La₂Ir₂AlGa₂ (space group Cm) was studied in optB88-vdW, where its unit cell volume (14 atoms) equals 297.8 Å³.